DFT results

When Ca3CoMnO6 (#15) is calculated with r²SCAN+U, the net spin moment is 0.00 μB/atom.
When MgZnIn2 (P4/mmm) is calculated with r2SCAN meta-GGA, the partial DOS of Zn 3d states at EF per eV and Zn atom is 0.008, the partial DOS of In 5s states at EF per eV and In atom is 0.11 and the partial DOS of In 5p states at EF per eV and In atom is 0.36.
When BaCe(PO4)2 (#5) is calculated with r2SCAN meta-GGA, the E_form is -3.05 eV atom⁻¹.
When Ba2LuWO6 (#166) is calculated with r²SCAN+U, the energy above the convex hull is 6 meV per atom and the crystallographic density Dx is 8.33 g/cm3.
We ran r2SCAN meta-GGA on Hf3SiC2 (#194) and found that its unscreened free-carrier plasma energy ħω_p is 4.88 eV, its lowest bare plasma energy over all polarisations is 4.49 eV, its energy of the lowest-lying plasmon is 20.41 eV, its solar energy absorption of an opaque layer is 46 %, its visible transmittance T_vis at a film thickness of 10 nm is 24 % and its width of the hyperbolic frequency range is 0.00 eV.
We ran r2SCAN meta-GGA on Y2PtAl6Ge4 (#166) (remark: metallic, and in good metals electrons carry most of the heat) and found that its Pugh's ratio B/G is 1.65, its longitudinal wave velocity is 5.51 km s⁻¹, its shear wave velocity is 3.19 km s⁻¹, its mean sound speed is 3.54 km s⁻¹, its ΘD is 388 K and its κph,min is 0.90 W m-1 K-1.
We ran HSE06 hybrid DFT on NiAl2Br8 (C2/c) and found that its magnitude of the largest Ni magnetic moment within atomic spheres is 1.65 Bohr magnetons.
We ran r2SCAN meta-GGA on Hf3IrCu2Al3 (#189) and found that its size of the Cu NMR quadrupolar coupling CQ is 16.8 MHz, its highest NQR transition frequency for Cu is 8.38 MHz, its principal EFG component Vzz at the Al site is -1.22 ×10²¹ V/m², its quadrupole asymmetry parameter for aluminum is 0.58, its size of the Al NMR quadrupolar coupling CQ is 4.34 MHz and its highest NQR transition frequency for Al is 1.23 MHz.
When Cd2Al2S2Se3 (P-3m1) (on the lattice of Mg2Al2S2Se3) is calculated with r²SCAN+D3(BJ), the calculated band-gap energy is 1.07 eV.
When TlNb3VCl11 (#62) is calculated with r²SCAN+U, the me* along b is 24 mₑ.
We ran r²SCAN+SOC on Cs2PbTa6Cl18 (#148) and found that its spin-orbit-induced spin splitting in the valence band is 0.00 meV, its coefficient α of the SOC-induced valence-band spin splitting is 0.00 eV Å, its SOC-induced conduction-band spin splitting is 0.00 meV and its spin-splitting parameter α of the conduction band is 0.00 eV Å.
When double perovskite Sr2LaBiO6 is calculated with HSE06 hybrid DFT, the calculated minimum vertical gap between the valence and conduction bands is 3.87 eV, the calculated Eg^SOC is 3.49 eV and the calculated minimum vertical band gap in the presence of SOC is 3.91 eV.
We ran r²SCAN+U and HSE06 on Mg2MnO4 (#91) (remark: signs depend on the cell's orientation) and found that its piezoelectric coefficient e14 is -0.03 C m⁻².
We ran r²SCAN+rVV10 with HSE06 band edges on tetragonal HfO2(101)/tetragonal SrAu2O4(100) and found that its band offset VBM(HfO2) − VBM(SrAu2O4) is -0.883 eV and its band offset CBM(HfO2) − CBM(SrAu2O4) is 2.29 eV.
When CaNd2Po4 (P2/m) is calculated with r²SCAN+rVV10 (remark: 4f levels left out), the energy above the convex hull is 38 meV per atom, the crystallographic density Dx is 7.22 g/cm3 and the formation enthalpy with spin-orbit coupling is -1.320 eV atom⁻¹.
We ran HSE06 hybrid DFT on a film with its surfaces parallel to the (100) planes of NbRh5 (about 8 Å thick) and found that its work function φ is 4.78 eV.
When Li2NdDyO2Se2 (#99) is calculated with r2SCAN meta-GGA (remark: 4f levels left out), the energy above the convex hull is 14 meV per atom and the crystallographic density Dx is 6.04 g/cm3.
We ran r2SCAN meta-GGA on the (01-15) surface of delafossite YbAgO2 (outermost layer a half layer of Ag, subsurface O) and found that its displacement of surface silver atoms away from the middle of the slab is -0.87 Å.
When SrFeAuP (#129) is calculated with r2SCAN meta-GGA, the bulk elastic modulus is 70 GPa.
When Mg3MoO2N2 (#194) is calculated with r2SCAN meta-GGA, the E_form is -2.04 eV atom⁻¹.
We ran r²SCAN+rVV10 on a film of fcc Pd(100) on orthorhombic ZrGe2(010) and found that its work per unit area to separate the interface into two free surfaces is 4.60 J m-2, its shortest interfacial contact distance is 2.49 Å and its work function of Pd minus that of ZrGe2 is 0.909 eV.
We ran r²SCAN+DMFT at 600 K with a fixed double counting on MnBe3 (P4/mmm) and found that its percentage of magnetic-ion-derived states at the poorer edge of the DMFT gap Eg, reported as 0 if Eg is zero or set by a wide band is 0.00 %.
We ran r²SCAN+rVV10 on Ba3AuAs (#12) and found that its DOS(EF) is 0.60 per eV per atom.
We ran HSE06 hybrid DFT on Ba2CaTc2N6 (C2/m) and found that its calculated minimum vertical gap between the valence and conduction bands is 2.86 eV and its calculated Eg^SOC is 2.69 eV.
When Ba2Zn3Al (#8) is calculated with r2SCAN meta-GGA, the width of the hyperbolic frequency range is 0.00 eV and the mean ε2 over 800–2500 nm (interband only, no Drude term) is 35.
We ran r²SCAN+rVV10 with HSE06 band edges on Te-site F (F_Te) in InAlTe3 (#9) (site 4a at 0.39 0.43 0.65, in the growth that favours it most) and found that its defect formation energy at mid-gap is 1.40 eV.
We ran HSE06+SOC on W3MoSe6S2 (#156) and found that its intrinsic carrier density at 600 K is 2.6e+16 cm⁻³ and its intrinsic carrier density at 900 K is 5.6e+17 cm⁻³.
When PuS2O9 (P-1) is calculated with r2SCAN meta-GGA, the ΔE to next VB (same spin) is 0.07 eV.
We ran DFT (PBEsol) on neutral antisite Si on the Ge sublattice (Si_Ge) in SrRhGe2Si (#107) (25-atom cell) and found that its near-Fermi-level density of states (DOS, window half-width ≈ 0.4 eV) is 0.373 states/eV per atom.
When Ca8NiZn2 (#12) is calculated with r2SCAN meta-GGA (remark: metallic, and in good metals electrons carry most of the heat), the Pugh's ratio B/G is 2.63, the longitudinal wave velocity is 3.76 km s⁻¹, the shear wave velocity is 1.89 km s⁻¹, the mean sound speed is 2.12 km s⁻¹, the ΘD is 195 K and the κph,min is 0.40 W m-1 K-1.
We ran PET-OMAD-S (machine-learned potential) on Y5PdCu4 (#123) and found that its mean atomic volume is 20.2 A^3/atom.
When La4Ag2MgGa (R-3m) is calculated with r2SCAN meta-GGA, the mean atomic volume is 28.5 A^3/atom.